When TiSiC2 [R3m, rhombohedral] is calculated with PET-OMAD-S (machine-learned potential), the 298.15 K entropy is 50.80 J/(mol K).

When MgBe2N2 [P-3m1] is calculated with r²SCAN, the 298.15 K entropy is 42.055 J/(mol K).